Computed values

According to r2SCAN+rVV10, Sn2AsSe (R-3m) has a plasma frequency of 6.10 eV, a rms Fermi velocity of 7.84 ×10⁵ m/s, a resistivity times mean free path of 11.6 ×10⁻¹⁶ Ω m², a lowest plasma frequency of 5.88 eV, a highest plasma frequency of 6.21 eV and a resistivity times mean free path along best axis of 11.1 ×10⁻¹⁶ Ω m².
According to r2SCAN, CuZn3Zr2 (P63/mmc, no. 194) has a plasma frequency of 3.69 eV, a rms Fermi velocity of 4.35 ×10⁵ m/s, a resistivity times mean free path of 16.8 ×10⁻¹⁶ Ω m², a lowest plasma frequency of 3.02 eV, a highest plasma frequency of 3.98 eV and a resistivity times mean free path along best axis of 14.4 ×10⁻¹⁶ Ω m².